## HgPbSe (P3m1)
optPBE-vdW results
remark: doubtful: it relaxed to a cell whose proportions differ from the given one's by over 8%; without LO-TO splitting
highest Γ-point phonon frequency: 134 cm⁻¹